First-principles data

[r²SCAN] SrIr2In9 in P6/mmm, +2.4% biaxial strain in the (11-20) plane: strain normal to the (11-20) plane = -2.014 %